- AgCuIn2Se2Te2 [C2]: MACE-MPA-0 (machine-learned potential) unit cell volume (16 atoms) 482.3 Å³
- Cu2CaGeTe4 [I-42m]: DFT-LDA volume of the unit cell (16 atoms) 465.5 Å³, volume per atom 29.09 Å³
- CV2 [P-3m1]: DFT-LDA unit cell volume 30.97 Å³, number of formula units Z 1
- Ba2SrAlO [P4/mmm]: BLYP cell volume V (Z = 1) 164.7 Å³
- Cs2KMoBr4Cl2 [I4/mmm]: DFT (PBEsol) unit cell volume (Z = 2) 679.3 Å³
- Hf2NbC2N [I4mm]: PET-OMAD-S (machine-learned potential) cell volume V (Z = 2) 138.6 Å³
- Y2Cu2Ge [Cmmm]: SevenNet-0 (machine-learned potential) cell volume V (10 atoms) 194.6 Å³
- Cs3Ge2Br9 [P3m1]: r2SCAN+rVV10 unit cell volume (Z = 1) 467.7 Å³, volume per atom 33.41 Å³
- TiTa2Nb2 [C2/m]: r2SCAN+SOC unit cell volume 178.4 Å³, number of formula units Z 2
- KSrFeF6 [P312]: r2SCAN+U cell volume V (Z = 1) 148.2 Å³, volume per atom 16.47 Å³
- Cs2TlFeF6 [Fm-3m]: DFT-LDA unit-cell volume (Z = 4) 722.0 Å³
- Cu2ZnSiTe2Se2 [P1]: r2SCAN meta-GGA unit cell volume (Z = 1) 190.0 Å³
- BeS [P-3m1]: r2SCAN+rVV10 volume of the conventional unit cell (Z = 2) 63.18 Å³
- CdZn2Te3 [P3m1]: DFT (PBEsol) unit-cell volume (6 atoms) 180.1 Å³
- B6P [R-3m]: WC cell volume (hexagonal axes) 374.6 Å³, number of formula units Z 6, volume per atom 8.918 Å³
- AgCuSn2 [P4mm]: DFT-LDA unit-cell volume 77.40 Å³, number of formula units Z 1
- Cd2Zn2SSe3 [P3m1]: DFT (PBEsol) cell volume V 195.2 Å³, number of formula units Z 1, volume per atom 24.40 Å³
- Nb2Mo3Al [R-3m]: DFT (PBEsol) unit cell volume (hexagonal axes, Z = 3) 294.3 Å³
- In3AuAl3Ge2 [P-62m]: MS-PBEl volume of the unit cell 179.5 Å³, number of formula units Z 1, volume per atom 19.95 Å³
- RbAlP2Se7 [C2]: r2SCAN+rVV10 unit cell volume (Z = 2) 610.5 Å³
- MnCo7 [P4/mmm]: MACE-MPA-0 (machine-learned potential) unit cell volume 176.9 Å³, number of atoms in the cell 16
- La3Bi2Se [Immm]: DFT (PBEsol) conventional cell volume 391.3 Å³, number of atoms in the cell 12
- RbK2AlP2 [Ibam]: HSEsol unit cell volume (Z = 4) 707.3 Å³
- La3ZnIn2 [P4/mmm]: DFT (PBEsol) unit-cell volume 167.8 Å³, number of atoms in the cell 6